Calculated properties

crystal	space group	case	theory	result
MnRh4Zn3	Pmmm	-	DFT-r2SCAN	plasma frequency 4.87 eV; root-mean-square Fermi velocity 4.75 ×10⁵ m/s; resistivity–mean free path product (ρλ) 10.9 ×10⁻¹⁶ Ω m²; ħω_p,min 4.01 eV; highest plasma frequency ωp in any direction 5.69 eV; resistivity–mean free path product along the best axis 7.71 ×10⁻¹⁶ Ω m²
monoclinic Mg3Ir2Al7	C2/c, monoclinic	-	DFT-r2SCAN	V/N 17.9 Å3/atom
trigonal SrH2S2	P-3m1, trigonal	isolated sheet, 2 layers	HSE06+D3	thickness d from the bottommost to the topmost atom 11.38 angstrom; mean spacing of neighbouring layers 5.984 angstrom
Im-3m Ta(100) on R32 Ni3Se2(10-11)	-	-	r2SCAN+rVV10	ideal work of separation 3.70 J m-2; shortest interatomic distance across the interface 2.47 angstrom; work function difference (film minus the substrate) -0.75 eV
cubic ZrIrLiAl	F-43m, cubic	on the lattice of ZrIrCuAl	SevenNet-l3i5 (machine-learned potential)	lowest Γ-point phonon frequency excluding acoustic modes (imaginary reported as negative) 109.2 cm-1
orthorhombic Ra3Bi4O12	Cmmm, orthorhombic	-	DFT-PBEsol	V/N 16.8 Å3/atom
orthorhombic Na2Y(CO3)F3	Pbca, orthorhombic	-	DFT-r2SCAN	Bader partial charge averaged over Na sites 0.90 e; Bader partial charge averaged over Y sites 2.37 e; Bader partial charge averaged over C sites 2.37 e; Bader partial charge averaged over O sites -1.34 e; Bader partial charge averaged over F sites -0.84 e
monoclinic Cs2Ge2Se5	C2/c, monoclinic	-	r2SCAN+SOC	valence-band spin splitting 0.00 meV; valence-band spin-splitting coefficient α 0.00 eV Å; magnitude of the conduction-band spin splitting 0.00 meV; SOC-induced spin-splitting parameter α (conduction band) 0.00 eV Å
monoclinic MgGa4O7	C2/c, monoclinic	Va_Ga, site 8f at 0.12 0.44 0.71, in the growth that favours it most	r2SCAN with HSE06 band edges	formation energy E_f of the defect with charge +2 for a Fermi level at the top of the valence band 2.97 eV; formation energy E_f of the defect with charge +1 for a Fermi level at the top of the valence band 3.95 eV; formation energy E_f of the defect with charge 0 for a Fermi level at the top of the valence band 5.46 eV; formation energy E_f of the defect with charge -1 for a Fermi level at the top of the valence band 7.10 eV; formation energy E_f of the defect with charge -2 for a Fermi level at the top of the valence band 9.49 eV; formation energy E_f of the defect with charge -3 for a Fermi level at the top of the valence band 12.55 eV
brucite (Mg(OH)2)	-	hole-type charge carriers	r2SCAN+SOC	600 K Seebeck coefficient when doped to 1e+18 carriers per cubic centimeter 841 μV K⁻¹; 600 K Seebeck coefficient when doped to 1e+19 carriers per cubic centimeter 643 μV K⁻¹; 600 K Seebeck coefficient when doped to 1e+20 carriers per cubic centimeter 445 μV K⁻¹; 600 K Seebeck coefficient when doped to 1e+21 carriers per cubic centimeter 251 μV K⁻¹
tetragonal CaInSe2	P4/mmm, tetragonal	-	DFT-HSE06	N(E) within ~0.2 eV of EF 0.231 states/eV per atom; average Fermi velocity 9.254 10⁵ m/s
tetragonal Ti2CrAg	P4/mmm, tetragonal	-	DFT-r2SCAN	Ti magnetic moment -0.59 Bohr magnetons; Cr magnetic moment 2.35 Bohr magnetons